Q: What does PET-OMAD-S (machine-learned potential) give for rhombohedral BeZn3S2Se2 (R3m)?
A: The cell volume (hexagonal axes, Z = 3) is 465.7 Å³.

Q: What does DFT (LDA) give for hexagonal Y3CuIn2Al3 (P-62m)?
A: The conventional cell volume is 184.9 Å³ and the number of formula units Z is 1.

Task: estimate the DFT-r2SCAN result for HfZr2GeO8 (Cm).
Answer: cell volume V 318.5 Å³ and number of formula units Z 2

Task: estimate the PET-OMat-S (machine-learned potential) result for triclinic GaAlSTeSe (P1).
Answer: unit-cell volume (Z = 2) 276.7 Å³

Q: What does HSEsol give for Ta2Mo2GeSi (P4mm)?
A: The unit cell volume is 92.87 Å³ and the number of atoms in the cell is 6.

Q: What does PBE+U give for tetragonal CoMnMoO6 (P-421m)?
A: The unit cell volume is 192.1 Å³ and the number of atoms in the cell is 18.

Task: estimate the DFT-r2SCAN result for orthorhombic Tl3TcO5 (Pmma).
Answer: unit cell volume (Z = 2) 346.0 Å³

Task: estimate the DFT-r2SCAN result for trigonal W2TiSi2C5 (P3m1).
Answer: unit-cell volume 119.2 Å³, number of atoms in the cell 10 and volume per atom 11.92 Å³

Task: estimate the DFT-PBEsol result for rutile MoO2.
Answer: unit cell volume 67.50 Å³ and number of formula units Z 2

Task: estimate the SOGGA result for RuTi3CN (Amm2).
Answer: conventional cell volume 143.1 Å³ and number of atoms in the cell 12

Task: estimate the PET-MAD-S 1.6+D3(BJ) (machine-learned potential) result for MgAl2Se4 (P-42m).
Answer: cell volume (7 atoms) 173.0 Å³

Q: What does DFT-PBE give for hexagonal close-packed Y?
A: The cell volume (2 atoms) is 65.64 Å³ and the volume per atom is 32.82 Å³.